When rhombohedral strontium [R-3m] is calculated with DFT (r2SCAN), the resistivity times mean free path along worst axis is 47.8 ×10⁻¹⁶ Ω m² and the spin polarisation of current is 34 %.
We ran DFT (r2SCAN) on tetragonal intermetallic BaLaPt2 [P4/mmm] and found that its resistivity times mean free path along worst axis is 23.0 ×10⁻¹⁶ Ω m².
We ran DFT (r2SCAN) on Hf3Zr3FeAl2 [P-62m] and found that its resistivity times mean free path along worst axis is 37.9 ×10⁻¹⁶ Ω m².
When orthorhombic intermetallic TiNbCo [Cmcm] is calculated with DFT (r2SCAN), the resistivity times mean free path along worst axis is 23.2 ×10⁻¹⁶ Ω m² and the spin polarisation of current is -20 %.
We ran DFT (r2SCAN) on tetragonal intermetallic Ni5Cu2Ga [I4/mmm] and found that its resistivity times mean free path along worst axis is 12.7 ×10⁻¹⁶ Ω m² and its spin polarisation of current is 56 %.
We ran DFT (r2SCAN) on tetragonal intermetallic FePt9Zn2 [P4/mmm] and found that its resistivity times mean free path along worst axis is 20.6 ×10⁻¹⁶ Ω m².
We ran DFT (r2SCAN) on orthorhombic YPd3O6 (yttrium palladium oxide) [Cmmm] and found that its resistivity times mean free path along worst axis is 595 ×10⁻¹⁶ Ω m².
When monoclinic intermetallic Y3Pt4Ga2 [C2/m] is calculated with DFT (r2SCAN), the resistivity times mean free path along worst axis is 29.4 ×10⁻¹⁶ Ω m².